First-principles data

intermetallic SrNi₂Pt₃ (P6/mmm) by r2SCAN → average Bader volume of Sr 16.8 Å^3, average Bader volume of Ni 12.0 Å^3, average Bader volume of Pt 20.2 Å^3
intermetallic Sc₅Ru₄Zn (P4/mmm) by r2SCAN → average Bader volume of Sc 10.4 Å^3, average Bader volume of Ru 23.3 Å^3, average Bader volume of Zn 22.5 Å^3
europium rhodium boride Eu₂Rh₅B₄ (Fmmm) by r2SCAN → average Bader volume of Eu 17.6 Å^3, average Bader volume of Rh 16.6 Å^3, average Bader volume of B 8.9 Å^3
lanthanum titanium rhodium germanide La₂TiRh₃Ge₄ (P4̄m2) by r2SCAN → average Bader volume of La 21.2 Å^3, average Bader volume of Ti 12.0 Å^3, average Bader volume of Rh 21.0 Å^3, average Bader volume of Ge 18.6 Å^3
intermetallic Ba₂RhIr (Amm2) by r2SCAN → average Bader volume of Ba 29.7 Å^3, average Bader volume of Rh 29.9 Å^3, average Bader volume of Ir 33.3 Å^3
zirconium titanium germanide ZrTiGe (P6̄2m) by r2SCAN → average Bader volume of Zr 16.5 Å^3, average Bader volume of Ti 12.9 Å^3, average Bader volume of Ge 24.9 Å^3
BaGa2GeSe6 (P1) by r²SCAN+rVV10 → average Bader volume of Ba 29.6 Å^3, average Bader volume of Ga 14.2 Å^3, average Bader volume of Ge 15.3 Å^3, average Bader volume of Se 32.0 Å^3
Fr3AlGe2O7 (C2/c) by r2SCAN → average Bader volume of Fr 39.7 Å^3, average Bader volume of Al 3.5 Å^3, average Bader volume of Ge 7.9 Å^3, average Bader volume of O 17.9 Å^3
intermetallic AgAu₅ (Cmmm) by r2SCAN → average Bader volume of Ag 15.1 Å^3, average Bader volume of Au 17.9 Å^3
intermetallic Pd₃ZnAl₂ (P4/mmm) by r2SCAN → average Bader volume of Pd 20.2 Å^3, average Bader volume of Zn 11.7 Å^3, average Bader volume of Al 6.3 Å^3
intermetallic Hf₄PtGa₃ (Pmm2) by r2SCAN → average Bader volume of Hf 15.4 Å^3, average Bader volume of Pt 26.0 Å^3, average Bader volume of Ga 20.6 Å^3
yttrium tantalum carbide Y₅Ta₂C₇ (Cmmm) by r2SCAN → average Bader volume of Y 14.7 Å^3, average Bader volume of Ta 16.9 Å^3, average Bader volume of C 15.1 Å^3
vanadium sulfide VS₃ (P2₁/m) by r²SCAN+rVV10 → average Bader volume of V 8.9 Å^3, average Bader volume of S 20.8 Å^3
Ba3LaAu4 (Pm) by r2SCAN → average Bader volume of Ba 29.0 Å^3, average Bader volume of La 25.8 Å^3, average Bader volume of Au 35.2 Å^3
potassium cadmium antimonide KCd₄Sb₃ (R3̄m) by r²SCAN+rVV10 → average Bader volume of K 22.2 Å^3, average Bader volume of Cd 25.2 Å^3, average Bader volume of Sb 40.2 Å^3
copper zinc germanide Cu₁₄ZnGe (Amm2) by r2SCAN → average Bader volume of Cu 11.6 Å^3, average Bader volume of Zn 11.4 Å^3, average Bader volume of Ge 14.5 Å^3
Ba4Rh (Cmce) by r²SCAN+rVV10 → average Bader volume of Ba 52.4 Å^3, average Bader volume of Rh 45.0 Å^3
cesium nickel hydride Cs₃NiH₅ (P4/mbm) by r2SCAN → average Bader volume of Cs 38.8 Å^3, average Bader volume of Ni 20.9 Å^3, average Bader volume of H 12.6 Å^3
intermetallic ScMg₂Ga₆ (P6/mmm) by r2SCAN → average Bader volume of Sc 12.5 Å^3, average Bader volume of Mg 6.5 Å^3, average Bader volume of Ga 22.4 Å^3
intermetallic Ca₆In₃Al (P2₁/m) by r2SCAN → average Bader volume of Ca 17.0 Å^3, average Bader volume of In 47.9 Å^3, average Bader volume of Al 50.3 Å^3
TaPd2Zn (P4/mmm) by r2SCAN → average Bader volume of Ta 14.4 Å^3, average Bader volume of Pd 17.0 Å^3, average Bader volume of Zn 11.4 Å^3
lanthanum platinum hydride LaPtH₅ (C2/c) by r2SCAN → average Bader volume of La 20.6 Å^3, average Bader volume of Pt 21.7 Å^3, average Bader volume of H 6.4 Å^3
zinc neptunium fluoride ZnNpF₆ (Fm3̄m) by r²SCAN+U → average Bader volume of Zn 8.4 Å^3, average Bader volume of Np 17.1 Å^3, average Bader volume of F 16.8 Å^3
C₈H₁₂Cl₂CuN₆ (P2₁/c) by r²SCAN+rVV10 → average Bader volume of Cu 11.0 Å^3, average Bader volume of C 8.4 Å^3, average Bader volume of N 12.9 Å^3, average Bader volume of H 5.8 Å^3, average Bader volume of Cl 30.0 Å^3
calcium gold germanide Ca₄AuGe₃ (Pmm2) by r2SCAN → average Bader volume of Ca 15.2 Å^3, average Bader volume of Au 37.6 Å^3, average Bader volume of Ge 34.1 Å^3
francium sodium cobalt fluoride Fr₂NaCoF₆ (C2/m) by r²SCAN+U → average Bader volume of Fr 36.0 Å^3, average Bader volume of Na 8.2 Å^3, average Bader volume of Co 7.2 Å^3, average Bader volume of F 14.9 Å^3
Ca2FeNi3Ge4 (P-4m2) by r2SCAN → average Bader volume of Ca 13.0 Å^3, average Bader volume of Fe 14.2 Å^3, average Bader volume of Ni 15.4 Å^3, average Bader volume of Ge 19.2 Å^3
barium silver antimonide BaAg₆Sb₂ (P4/mmm) by r2SCAN → average Bader volume of Ba 29.1 Å^3, average Bader volume of Ag 19.6 Å^3, average Bader volume of Sb 32.4 Å^3
niobium iron bismuth antimonide Nb₂Fe₂BiSb (Pm) by r2SCAN → average Bader volume of Nb 15.7 Å^3, average Bader volume of Fe 14.3 Å^3, average Bader volume of Bi 24.3 Å^3, average Bader volume of Sb 22.9 Å^3
titanium vanadium aluminum carbide Ti₃VAl₂C₂ (P3m1) by r2SCAN → average Bader volume of Ti 9.9 Å^3, average Bader volume of V 10.8 Å^3, average Bader volume of Al 20.7 Å^3, average Bader volume of C 12.2 Å^3
intermetallic SrCa₂Mg₂ (P4/mbm) by r2SCAN → average Bader volume of Sr 27.9 Å^3, average Bader volume of Ca 19.9 Å^3, average Bader volume of Mg 54.3 Å^3
Cu4Zn5Al (C2/m) by r2SCAN → average Bader volume of Cu 14.0 Å^3, average Bader volume of Zn 14.4 Å^3, average Bader volume of Al 9.2 Å^3